Calculated properties

Task: estimate the DFT-r2SCAN result for SrLaAl3O7 (Cmm2).
Answer: magnetic moment per formula unit 0.00 μB

Task: estimate the DFT (LDA) result for Co₆Ge₆V (P6/mmm, no. 191) (remark: another spin order may be lower).
Answer: magnetic moment per formula unit 0.52 μB

Task: estimate the DFT-r2SCAN result for BaFe₂As₂ (barium iron arsenide) (I4/mmm, no. 139).
Answer: magnetic moment per formula unit 0.00 μB

Q: What does r2SCANh give for chalcopyrite magnesium germanium diphosphide?
A: The magnetic moment per formula unit is 0.00 μB.

Task: estimate the DFT-r2SCAN result for Fe₄NiPt₅ (P4/mmm, no. 123).
Answer: magnetic moment per formula unit 15.51 μB

Task: estimate the DFT-PBE result for BeCl₄Li₂ (Ama2, no. 40).
Answer: magnetic moment per formula unit 0.00 μB

Q: What does r2SCAN+U give for FFeNaO₄P (C2/c, no. 15)?
A: The magnetic moment per formula unit is 0.00 μB.

Q: What does r2SCAN+U give for Cr₂O₇Sc₂ (C2/m, no. 12)?
A: The magnetic moment per formula unit is 0.00 μB.

Task: estimate the DFT-PBEsol result for AgAlBe₂S₄ (R3m, no. 160).
Answer: magnetic moment per formula unit 0.00 μB

Task: estimate the r2SCAN+rVV10 result for H₂SSi (Amm2, no. 38).
Answer: magnetic moment per formula unit 0.00 μB

Q: What does DFT-r2SCAN give for CrS₆Ta₃ (P6₃22, no. 182)?
A: The magnetic moment per formula unit is 3.04 μB.

Task: estimate the DFT-r2SCAN result for Hf₄LiTe₈ (C2/m, no. 12).
Answer: magnetic moment per formula unit 0.00 μB

Task: estimate the r2SCAN+rVV10 result for half-Heusler BiNiSc.
Answer: magnetic moment per formula unit 0.00 μB

Q: What does r2SCAN+rVV10 give for CsP₃Zn₄ (P4/mmm, no. 123)?
A: The magnetic moment per formula unit is 0.00 μB.

Q: What does r2SCAN+U give for O₁₀Rb₂V₅ (P1, no. 1) (remark: the magnetic order is undecided)?
A: The magnetic moment per formula unit is 7.00 μB.

Q: What does r2SCAN+rVV10 give for MnO₆ReSr₂ double perovskite?
A: The magnetic moment per formula unit is 3.5 μB.

Task: estimate the r2SCAN+rVV10 result for YVO3 (Pnma) (remark: the magnetic order is undecided).
Answer: magnetic moment per formula unit 2.0 μB

Q: What does WC give for TiVCo6N2 (Fm-3m) (remark: another spin order may be lower)?
A: The magnetic moment per formula unit is 7.17 μB.

Q: What does DFT-HSE06 give for L12 In₃U (remark: not the ground state)?
A: The magnetic moment per formula unit is 2.92 μB.

Task: estimate the r2SCAN+U result for Cl₂F₂Na₂Ni (C2/m, no. 12).
Answer: magnetic moment per formula unit 2.00 μB

Q: What does r2SCAN+U give for MoO₆Sr₂Ta (Fm3̄m, no. 225)?
A: The magnetic moment per formula unit is 0.00 μB.

Task: estimate the mBEEF result for Cr₇Ir (I4/mmm, no. 139) (remark: doubtful; another spin order may be lower).
Answer: magnetic moment per formula unit 3.13 μB

Q: What does DFT-r2SCAN give for Nb₈Os (I4/mmm, no. 139)?
A: The magnetic moment per formula unit is 0.00 μB.

Task: estimate the DFT-r2SCAN result for KTi4C2O3 (R-3m).
Answer: magnetic moment per formula unit 0.00 μB